{"formula": "GeSiZr₂", "sg": "Pmmm", "xc": "PET-OMAD-S (machine-learned potential)", "unit-cell volume [Å³]": 72.24, "number of formula units Z": 1}
{"formula": "AlP", "sg": "P42/mnm", "xc": "r²SCAN-L", "unit-cell volume [Å³]": 169.8, "number of atoms in the cell": 8}
{"formula": "BGa₂Mo", "sg": "Pmmm", "xc": "r²SCAN", "unit-cell volume (64 atoms) [Å³]": 1020, "volume per atom [Å³]": 15.93}
{"formula": "Al₂As₆Ca₅", "sg": "Pbam", "xc": "r²SCAN+rVV10", "unit-cell volume [Å³]": 613.3, "number of atoms in the cell": 26, "volume per atom [Å³]": 23.59}
{"formula": "AsGa₃In₂₈O₄₈", "sg": "P1̄", "xc": "r²SCAN", "unit-cell volume [Å³]": 1022, "number of atoms in the cell": 80}
{"formula": "MoS₄V", "sg": "P6̄m2", "xc": "rev-vdW-DF2", "unit-cell volume [Å³]": 104.7, "number of formula units Z": 1}
{"formula": "wurtzite boron phosphide", "sg": "P6₃mc", "xc": "revPBE+D3(BJ)", "unit-cell volume [Å³]": 44.39, "number of atoms in the cell": 4}
{"formula": "aluminum antimonide", "sg": "P6₃/mmc", "xc": "GGA-PBE", "unit-cell volume (Z = 2) [Å³]": 115.8}
{"formula": "AuNb₁₄Ta", "sg": "P4/mmm", "xc": "r²SCAN", "unit-cell volume [Å³]": 286.4, "number of formula units Z": 1}
{"formula": "Hg2AsI2", "sg": "P-1", "xc": "r²SCAN+D3(BJ)", "unit-cell volume [Å³]": 338.3, "number of formula units Z": 2, "volume per atom [Å³]": 33.83}
{"formula": "AuIn₂Ni₂", "sg": "I4mm", "xc": "HSE", "remark": "doubtful: it relaxed to a cell whose proportions differ from the given one's by over 8%", "unit-cell volume (Z = 2) [Å³]": 169.3}
{"formula": "Cs2PdS2", "sg": "Immm", "xc": "optB86b-vdW", "unit-cell volume (10 atoms) [Å³]": 284.1, "volume per atom [Å³]": 28.41}
{"formula": "Cs₂F₅Zn", "sg": "P4/mmm", "xc": "GGA-PBEsol", "unit-cell volume [Å³]": 167.8, "number of atoms in the cell": 8}
{"formula": "Co₂NiSi₂V", "sg": "P2₁/m", "xc": "GGA-PBEsol", "unit-cell volume [Å³]": 134.7, "number of atoms in the cell": 12, "volume per atom [Å³]": 11.22}
{"formula": "VMo2", "sg": "P21/m", "xc": "GGA-PBEsol", "unit-cell volume [Å³]": 87.35, "number of formula units Z": 2}
{"formula": "CuMnSb", "sg": "I-4m2", "xc": "GGA-PBEsol", "unit-cell volume (Z = 2) [Å³]": 106.8}
{"formula": "Y7Co2Te2", "sg": "Imm2", "xc": "GGA-PBEsol", "unit-cell volume (Z = 2) [Å³]": 551.4}
{"formula": "AlIrPtZn", "sg": "F4̄3m", "xc": "r²SCAN", "unit-cell volume [Å³]": 220.5, "number of atoms in the cell": 16}
{"formula": "BCaHO₃", "sg": "P2₁", "xc": "r²SCAN+rVV10", "unit-cell volume (12 atoms) [Å³]": 126.4, "volume per atom [Å³]": 10.53}
{"formula": "ordered Sn₀.₅Si₀.₅P", "sg": "P3m1", "xc": "r²SCAN", "unit-cell volume [Å³]": 107.2, "number of atoms in the cell": 4}
{"formula": "ordered Ga₀.₄In₀.₄Al₀.₂N", "sg": "R3̄m", "xc": "GGA-PBEsol", "unit-cell volume (hexagonal axes, 30 atoms) [Å³]": 312.9, "volume per atom [Å³]": 10.43}
{"formula": "AuKS₂", "sg": "Pmmm", "xc": "r²SCAN+rVV10", "unit-cell volume (Z = 1) [Å³]": 101.2}
{"formula": "Rb7CaLu6F27", "sg": "R3", "xc": "r²SCAN", "unit-cell volume (hexagonal axes, Z = 3) [Å³]": 2114, "volume per atom [Å³]": 17.19}
{"formula": "Al₄Li₃Mg", "sg": "P4̄m2", "xc": "r²SCAN", "unit-cell volume (8 atoms) [Å³]": 134.0}
{"formula": "Ni2ZnGe2", "sg": "P-3m1", "xc": "r²SCAN", "unit-cell volume [Å³]": 68.50, "number of atoms in the cell": 5}
{"formula": "Mg2AlNO2", "sg": "Cmc21", "xc": "GGA-PBEsol", "unit-cell volume (Z = 4) [Å³]": 275.5}
{"formula": "zirconium nitride fluoride", "sg": "F4̄3m", "xc": "PBE+U", "unit-cell volume (Z = 4) [Å³]": 142.1}
{"formula": "AmCl₆Cs₂Li", "sg": "Fm3̄m", "xc": "r²SCAN+rVV10", "unit-cell volume [Å³]": 1156, "number of formula units Z": 4}
{"formula": "AlEuF₅", "sg": "C2/c", "xc": "GGA-PBE", "unit-cell volume [Å³]": 427.0, "number of atoms in the cell": 28}
{"formula": "Sc2Sb", "sg": "P4/nmm", "xc": "GGA-PBEsol", "unit-cell volume (6 atoms) [Å³]": 134.4}
{"formula": "BiK₂LaSe₄", "sg": "P2/m", "xc": "LAK", "unit-cell volume (Z = 1) [Å³]": 258.7}
{"formula": "AuCl₄PdRb", "sg": "P1̄", "xc": "r²SCAN", "unit-cell volume [Å³]": 213.7, "number of formula units Z": 1, "volume per atom [Å³]": 30.53}